r²SCAN predicts that Mn2Ru3Ga [Cmmm] has an elastic constant C44 of 157 GPa, an elastic constant C55 of 159 GPa and an elastic constant C66 of 70.5 GPa.

r²SCAN gives monoclinic K3 O8 P2 Pr1 [P2₁/m, #11] an elastic constant C44 of 9.0 GPa, an elastic constant C55 of 31.1 GPa, an elastic constant C66 of 24.1 GPa, an elastic constant C15 of 2.9 GPa, an elastic constant C25 of 4.4 GPa and an elastic constant C35 of 1.9 GPa.

r2SCAN+rVV10 predicts that triclinic C₃H₄ON₂S [P1̄, #2] has an elastic constant C11 of 22.2 GPa, an elastic constant C12 of 8.1 GPa, an elastic constant C13 of 17.6 GPa, an elastic constant C22 of 34.5 GPa, an elastic constant C23 of 17.5 GPa and an elastic constant C33 of 36.2 GPa.

r2SCAN+rVV10 gives monoclinic As2 La1 Sb1 [Cm, #8] an elastic constant C44 of 61.5 GPa, an elastic constant C55 of 27.7 GPa, an elastic constant C66 of 25.2 GPa, an elastic constant C15 of -2.9 GPa, an elastic constant C25 of -6.3 GPa and an elastic constant C35 of -2.1 GPa.

r²SCAN predicts that monoclinic Ca2 La1 O6 Ta1 [Pc, #7] has an elastic constant C11 of 234 GPa, an elastic constant C12 of 112 GPa, an elastic constant C13 of 90.6 GPa, an elastic constant C22 of 236 GPa, an elastic constant C23 of 86.3 GPa and an elastic constant C33 of 217 GPa.

r2SCAN+rVV10 predicts that C14H10CdN6S2 [P-1] has an elastic constant C11 of 48.9 GPa, an elastic constant C12 of 14.5 GPa, an elastic constant C13 of 9.3 GPa, an elastic constant C22 of 16.5 GPa, an elastic constant C23 of 7.4 GPa and an elastic constant C33 of 33.5 GPa.

r²SCAN gives monoclinic Au1 Ge13 P1 Si17 [Pm, #6] an elastic constant C44 of 36.8 GPa, an elastic constant C55 of 70.6 GPa, an elastic constant C66 of 67.4 GPa, an elastic constant C15 of -2.9 GPa, an elastic constant C25 of -0.1 GPa and an elastic constant C35 of -3.3 GPa.

r²SCAN predicts that BaVO2(PO4) [P21/c] has an elastic constant C11 of 77.4 GPa, an elastic constant C12 of 49.1 GPa, an elastic constant C13 of 58.0 GPa, an elastic constant C22 of 160 GPa, an elastic constant C23 of 54.8 GPa and an elastic constant C33 of 134 GPa.

r²SCAN gives tetragonal Ga1 Hf4 P1 [I422, #97] an elastic constant C11 of 265 GPa, an elastic constant C12 of 83.0 GPa, an elastic constant C13 of 79.2 GPa, an elastic constant C33 of 274 GPa, an elastic constant C44 of 116 GPa and an elastic constant C66 of 92.7 GPa.

r²SCAN gives monoclinic Cs2 O11 Sb4 [C2/m, #12] an elastic constant C44 of 36.7 GPa, an elastic constant C55 of 48.2 GPa, an elastic constant C66 of 41.4 GPa, an elastic constant C15 of 30.4 GPa, an elastic constant C25 of 2.9 GPa and an elastic constant C35 of 2.6 GPa.

r2SCAN+rVV10 predicts that C7H17NaO10 [P21] has an elastic constant C46 of -2.9 GPa.

r2SCAN+rVV10 gives BaSr2Pt [Cmcm] an elastic constant C44 of 6.8 GPa, an elastic constant C55 of 12.5 GPa and an elastic constant C66 of 11.1 GPa.

r²SCAN predicts that monoclinic Ag1 Ca1 S4 Sn2 [P2/m, #10] has an elastic constant C46 of 8.8 GPa.

r²SCAN predicts that rhombohedral B2 Hf1 O6 Sr1 [R3̄, #148] has an elastic constant C11 of 255 GPa, an elastic constant C12 of 77.4 GPa, an elastic constant C13 of 76.9 GPa, an elastic constant C33 of 115 GPa, an elastic constant C44 of 37.1 GPa and an elastic constant C14 of 17.0 GPa.

r²SCAN predicts that monoclinic Sc8 Si1 Te3 [Pm, #6] has an elastic constant C11 of 145 GPa, an elastic constant C12 of 45.6 GPa, an elastic constant C13 of 40.9 GPa, an elastic constant C22 of 118 GPa, an elastic constant C23 of 54.0 GPa and an elastic constant C33 of 121 GPa.

r2SCAN+rVV10 predicts that monoclinic Hf1 S4 Zr1 [C2/m, #12] has an elastic constant C46 of -8.0 GPa.

r2SCAN+rVV10 predicts that monoclinic Sc4 Sn1 Te4 [C2/m, #12] has an elastic constant C44 of 28.6 GPa, an elastic constant C55 of 32.3 GPa, an elastic constant C66 of 40.3 GPa, an elastic constant C15 of -0.3 GPa, an elastic constant C25 of -6.8 GPa and an elastic constant C35 of 15.3 GPa.

r²SCAN predicts that tetragonal Al4 Ni1 Sc5 [P4/mmm, #123] has an elastic constant C11 of 119 GPa, an elastic constant C12 of 70.8 GPa, an elastic constant C13 of 78.0 GPa, an elastic constant C33 of 95.7 GPa, an elastic constant C44 of 76.4 GPa and an elastic constant C66 of 90.1 GPa.

r²SCAN predicts that rhombohedral Fe8 Hf1 Y3 [R3m, #160] has an elastic constant C11 of 182 GPa, an elastic constant C12 of 84.2 GPa, an elastic constant C13 of 73.1 GPa, an elastic constant C33 of 193 GPa, an elastic constant C44 of 46.9 GPa and an elastic constant C14 of -9.3 GPa.

r²SCAN predicts that monoclinic Ru1 S8 Ti4 [C2/m, #12] has an elastic constant C46 of -5.9 GPa.

r2SCAN+rVV10 gives C10H2N4O8Pb3 [C2/c] an elastic constant C46 of 5.6 GPa.

r²SCAN predicts that orthorhombic Ba1 Ga3 Ni2 [Cmcm, #63] has an elastic constant C44 of 67.5 GPa, an elastic constant C55 of 52.4 GPa and an elastic constant C66 of 42.0 GPa.

r²SCAN gives orthorhombic Ca1 Ge2 Pd5 [Immm, #71] an elastic constant C44 of 36.2 GPa, an elastic constant C55 of 69.3 GPa and an elastic constant C66 of 45.2 GPa.

r²SCAN gives tetragonal Ir1 La2 O5 [I4/m, #87] an elastic constant C11 of 261 GPa, an elastic constant C12 of 106 GPa, an elastic constant C13 of 85.4 GPa, an elastic constant C33 of 174 GPa, an elastic constant C44 of 52.1 GPa and an elastic constant C66 of 68.4 GPa.